crystal & symmetry & system & theory & remark & result \\
\hline
VNi$_2$PdPt & P2$_1$/m, no. 11 & - & r²SCAN & - & interband ε$_2$ at 3 eV 16; interband ε$_2$ at 5 eV 6.5 \\
Ba2PCl & R-3m & - & r2SCAN+rVV10 & - & electric field gradient V$_{zz}$ at Ba 5.13 ×10²¹ V/m²; EFG asymmetry parameter η at the Ba site 0.00; magnitude of the Ba quadrupole coupling constant 29.3 MHz; highest NQR transition frequency for Ba 14.6 MHz; electric field gradient V$_{zz}$ at P 1.39 ×10²¹ V/m²; EFG asymmetry parameter η at the P site 0.00 \\
ZrCuGa & Imm2, no. 44 & - & r²SCAN & - & interband ε$_2$ at 3 eV 11; interband ε$_2$ at 5 eV 11 \\
NiAl$_2$Br$_8$ & C2/c, no. 15 & - & r2SCAN+U+rVV10 & - & E$_f$ -1.08 eV per atom \\
ScCu$_6$Al$_6$ & Immm, no. 71 & - & r²SCAN & - & bulk modulus B 129 GPa \\
SnAs$_3$Te$_6$ & P2$_1$/m, no. 11 & - & r2SCAN+rVV10 & - & mean atoms-in-molecules (AIM) basin volume for Sn 22.0 Å^3; mean atoms-in-molecules (AIM) basin volume for As 22.3 Å^3; mean atoms-in-molecules (AIM) basin volume for Te 36.3 Å^3 \\
NiIn2SnTe & P4/mmm & - & r2SCAN+rVV10 & - & absorption cross section per unit volume of a small sphere in water from 400 to 700 nm 9.3 μm²/μm³; absorption cross section per unit volume of a small sphere in water from 700 to 1350 nm 3.0 μm²/μm³ \\
ScHfCoZn(110) slab & P4mm, no. 99 & 9.0 Å film & PET-OMat-S (machine-learned potential) & - & surface energy σ 1.36 J m⁻² \\
Pt5InP & P4/mmm & - & r²SCAN & - & G 65.9 GPa; Young modulus 180 GPa; Poisson's ratio σ 0.37; density 16.9 g/cm^3; bulk modulus 225 GPa; universal anisotropy factor A$_U$ 1.2 \\
COTe & R3m, no. 160 & +2% uniaxial strain along [11-20] & HSE06+D3 & doubtful: the differences between the cells may be largely numerical noise or rounding & lowest Γ-point phonon frequency excluding acoustic modes (imaginary reported as negative) 68.27 cm^-1 \\
LaSc$_2$Se$_4$ & Cmcm, no. 63 & - & r²SCAN & - & average QTAIM charge of La 1.80 e; average QTAIM charge of Sc 1.72 e; average QTAIM charge of Se -1.31 e \\
YRhSn & Pnma, no. 62 & - & r²SCAN & - & interband ε$_2$ at 0.5 eV 45; interband ε$_2$ at 0.75 eV 33; interband ε$_2$ at 1 eV 28; interband ε$_2$ at 1.25 eV 24; interband ε$_2$ at 1.5 eV 15; interband ε$_2$ at 2 eV 17 \\
K$_2$PbUTe$_4$ & P2/m, no. 10 & - & r2SCAN+rVV10 & - & U 5f electron count per atom (filled states) 2.9; VBM-referenced center of mass of the occupied U 5f partial DOS -0.70 eV; Te 5s electron count per atom (filled states) 1.7; VBM-referenced center of mass of the occupied Te 5s partial DOS -10.39 eV; Te 5p electron count per atom (filled states) 4.6; VBM-referenced center of mass of the occupied Te 5p partial DOS -1.85 eV \\
RaCrF$_4$ & I4/mcm, no. 140 & - & r2SCAN+SOC & - & MAE density -0.27 MJ/m³; magnetic anisotropy ΔE -0.18 meV per magnetic atom \\
Rh$_4$AgZn$_5$ & P4/mmm, no. 123 & - & r²SCAN & - & resistivity–mean free path product along the worst axis 21.1 ×10⁻¹⁶ Ω m² \\
Y2InSi2 & P4/mbm & - & r²SCAN & - & resistivity–mean free path product along the worst axis 23.8 ×10⁻¹⁶ Ω m² \\
Sc$_2$InS & R$\bar{3}$m, no. 166 & - & PBEsol+SOC & doubtful: it includes the strain energy of another functional's geometry & E$_f$ -1.25 eV per atom \\
Nb3CuB3 & Cmcm, orthorhombic & - & r²SCAN & - & computed bandgap energy 0.00 eV \\
ErPt & Pnma, no. 62 & - & r²SCAN & - & stiffness matrix element C$_{11}$ 135 GPa; stiffness matrix element C$_{12}$ 104 GPa; stiffness matrix element C$_{13}$ 82.6 GPa; stiffness matrix element C$_{22}$ 171 GPa; stiffness matrix element C$_{23}$ 117 GPa; stiffness matrix element C$_{33}$ 173 GPa \\
NiRe$_2$O$_8$ & C2/m, no. 12 & - & r2SCAN+U+rVV10 & - & highest lattice vibrational frequency 1043 cm^-1; frequency of the uppermost LO branch as q → 0 1041 cm^-1; average phonon frequency ⟨ω⟩ 403 cm^-1; Debye temperature θ$_D$ from the average phonon frequency 773 K; largest gap in the vibrational density of states (VDOS) 500 cm^-1; zero-point vibrational energy 74.9 meV per atom \\
C$_{16}$H$_{18}$O$_3$ & P2$_1$, no. 4 & - & r2SCAN+rVV10 & - & bulk modulus B 15 GPa \\
Y$_5$CTe$_4$ & I4, no. 79 & - & r2SCAN+rVV10 & - & G 32.5 GPa; Young modulus 83.3 GPa; Poisson's ratio σ 0.28; density 6.03 g/cm^3; bulk modulus 63.2 GPa; universal anisotropy factor A$_U$ 0.45 \\
SrMg$_3$TiN$_4$ & I4$_1$/a, no. 88 & - & r²SCAN & - & nearest-neighbour Ti–N distance 1.93 Å; nearest-neighbour Mg–N distance 2.04 Å; nearest-neighbour Sr–N distance 2.76 Å \\
CuZnO$_2$ & P3m1, no. 156 & - & r²SCAN & - & electronic DOS in a window of about ±0.2 eV centered on the Fermi energy 0.665 states/eV per atom; mean carrier speed at the Fermi energy 2.213 10⁵ m/s \\